r²SCAN predicts that orthorhombic Sc4BaS6 [Cmcm] has a states at the Fermi level per eV per atom of its element (Ba 5d) of 0.11, a states at the Fermi level per eV per atom of its element (Sc 3d) of 0.98 and a states at the Fermi level per eV per atom of its element (S 3p) of 0.070.

GGA-PBEsol predicts that monoclinic MnTi7Ge4 [C2/m] (+0.8% biaxial strain in the (001) plane) has a volume of 15.3 Å³/atom.

r²SCAN predicts that monoclinic In2ZnCu2S5 [Cm] (remark: signs depend on the cell's orientation) has a piezoelectric stress coefficient (e11) of -0.16 C/m², a piezoelectric stress coefficient (e12) of 0.05 C/m², a piezoelectric stress coefficient (e13) of 0.13 C/m², a piezoelectric stress coefficient (e15) of 0.20 C/m², a piezoelectric stress coefficient (e24) of -0.27 C/m² and a piezoelectric stress coefficient (e26) of 0.08 C/m².

r2SCAN+rVV10 gives K2BaSiTe4 [I-42m] a formation energy of -1.10 eV/atom.

r²SCAN predicts that triclinic GaInZnSe2S2 [P1] has a strongest Raman line of 166 cm-1, a strongest Raman line percent of area of 38, a strongest Raman line efficiency of 1400 ×10⁻⁹ per cm per sr, a total Raman efficiency of 3600 ×10⁻⁹ per cm per sr and a mean electronic permittivity of 6.03.

r2SCAN+rVV10 gives Pm-3m ScAl3(110) deposited on F-43m ZnSe(110) (remark: this method failed a lab check: work of separation) a work of separation of 1.53 J/m².

r2SCAN+rVV10 gives rhombohedral CdTl3Li3I8 [R-3m] a formation energy of -0.95 eV/atom.

r²SCAN gives orthorhombic AlLiP4O12 [Pbcn] a bulk over shear modulus of 1.42, a longitudinal sound speed of 6.26 km/s, a transverse sound speed of 3.78 km/s, a mean sound speed of 4.18 km/s, a Debye temperature of 532 K and a minimum lattice thermal conductivity of 1.4 W/(m K).

HSE predicts that 9R-BaGeO3 [R-3m] has a calculated smallest direct gap of 3.967 eV, a shear modulus (Hill average) of 73.27 GPa, a Young's modulus (Hill average) of 184.2 GPa, an elastic constant C11 of 231.0 GPa, an elastic constant C12 of 79.03 GPa and an elastic constant C13 of 47.45 GPa.

revPBE+D3 gives NaCaB5O6(OH)6·5H2O [P-1] an isotropic shear modulus of 18.4 GPa, an isotropic Young's modulus of 47.3 GPa, an isotropic Poisson's ratio of 0.284, an elastic constant C11 of 77.3 GPa, an elastic constant C12 of 16.6 GPa and an elastic constant C13 of 18.1 GPa.

optB88-vdW gives monoclinic ThC2 a formation energy of -0.38 eV/atom. Measurements on ThC2 (C2/c) find a formation enthalpy of -117 kJ/mol (α, monoclinic).

r²SCAN gives tetragonal Cd5CoLa [P4/mmm] (remark: doubtful: the run may have ended in a false, metastable or unconverged electronic or spin state) a lowest optical phonon at the zone centre (negative if imaginary) of -29.08 cm⁻¹.

r²SCAN gives monoclinic Ga2Pd3Mg2 [C2/m] a width of hyperbolic range of 0.00 eV and a mean interband ε2 from 800 to 2500 nm of 32.

r2SCAN+rVV10 predicts that orthorhombic C4H4CuN3O3 [Pnma] has an elastic constant (C11) of 20.6 GPa, an elastic constant (C12) of 10.2 GPa, an elastic constant (C13) of 11.6 GPa, an elastic constant (C22) of 192 GPa, an elastic constant (C23) of 11.1 GPa and an elastic constant (C33) of 20.7 GPa.

r²SCAN gives fluorite HfO2 a bulk modulus of 271 GPa. In experiments on HfO2 (PbCl2 type, Pnma), the bulk modulus is 340 GPa.

r²SCAN predicts that orthorhombic YNaGeO4 [Pnma] (at 300 K) has a lattice thermal conductivity within one 100 nm grain (a) of 3.0 W/(m K), a lattice thermal conductivity within one 100 nm grain (b) of 4.3 W/(m K) and a lattice thermal conductivity within one 100 nm grain (c) of 3.4 W/(m K).

r²SCAN predicts that trigonal La2Cs2SSe3 [P3m1] has a formation energy of -2.12 eV/atom.

HSE predicts that monoclinic HfCaNa2Te4 [P2/m] (at 8 GPa) (remark: without LO-TO splitting) has a highest zone-center phonon of 255 cm-1.

r2SCAN+D3(BJ) gives monoclinic MoTa4Se10 [Cm] a density of states within about 0.4 eV of the Fermi level of 0.520 states/eV per atom.

r2SCAN+U gives monoclinic Co4CaO8 [C2/m] a nearest neighbours (Co–O) of 1.86 Å and a nearest neighbours (Ca–O) of 2.37 Å.

r²SCAN predicts that trigonal PdZn2F6 [P-31m] has a rms displacement along one axis at 298 K (Zn) of 0.091 Å, a rms displacement along one axis at 298 K (Pd) of 0.078 Å and a rms displacement along one axis at 298 K (F) of 0.107 Å.

r2SCAN+D3(BJ) gives cubic AlCuIr2 [Fm-3m] a volume of 13.0 Å³/atom.

r²SCAN predicts that V4Mn2Ga3C3 [C2/c] has a volume of 11.7 Å³/atom.

r²SCAN predicts that NaPdH3 [Pm-3m] has a permittivity at 633 nm (ε1) of -6.0 and a permittivity at 633 nm (ε2) of 15.

r2SCAN+rVV10 predicts that tetragonal In2Ba4Te2Se5 [P4/mbm] has an electron effective mass of 2.20 m_e.

r²SCAN gives tetragonal Al4Mo2Zr [I4/mmm] a shear modulus of 89.6 GPa, a Young's modulus of 226 GPa, a Poisson ratio of 0.26, a density of 5.66 g/cm³, a hydrostatic bulk modulus of 158 GPa and a universal anisotropy index of 0.63.

HSE predicts that Sr3WO6 [P21/c] has a magnetic moment of 0.00 μB/atom.

r2SCAN+U gives monoclinic V4Al2O9 [C2/c] a field gradient Vzz (Al) of 0.53 ×10²¹ V/m², a field gradient's asymmetry (Al) of 0.82, a quadrupole coupling size (Al) of 1.89 MHz and a highest NQR line (Al) of 0.515 MHz.

r2SCAN shifted to the HSE06 gap gives LiInW2O8 [C2/c] a refractive index at long wavelengths of 2.13, an electronic permittivity of 4.53, a refractive index at 589 nm of 2.19, a birefringence at long wavelengths of 0.093, a birefringence at 589 nm of 0.101 and a Abbe number of 28.

r²SCAN predicts that tetragonal Mn4Si7 [P-4c2] (-1.6% uniaxial strain along [001]) has a lattice constant a of 5.474 Å, a lattice constant c of 16.87 Å, a density of 5.470 g/cm³, a mean distance to the nearest neighbour of 2.287 Å, a shortest distance from Si to its first shell of neighbours of 2.274 Å and a longest distance from Si to its first shell of neighbours of 2.880 Å. In the lab, unstrained Mn4Si7 (tetragonal Mn4Si7 type, P-4c2) shows a density of 5.186 g/cm³. In the lab, unstrained Mn4Si7 (tetragonal, P-4c2) shows a = 5.526, c = 17.516 Å (powder diffraction file).

r²SCAN gives monoclinic SnAu4Mg2 [C2/m] an absorption of a small sphere in water (400 to 700 nm) of 11 μm²/μm³ and an absorption of a small sphere in water (700 to 1350 nm) of 2.4 μm²/μm³.

r²SCAN gives trigonal Ga2Ir2MgCa [P-3m1] a volume of 18.3 Å³/atom.